Within HSE06, Ba<sub>3</sub>AsPS<sub>8</sub> (P3m1, No. 156) (remark: doubtful: it includes the strain energy of another functional's geometry) is found to have an energy of mixing ΔE<sub>mix</sub> (reference states: Ba<sub>3</sub>P<sub>2</sub>S<sub>8</sub> and Ba<sub>3</sub>As<sub>2</sub>S<sub>8</sub>, both in space group P-3m1) of 1.959 meV atom⁻¹.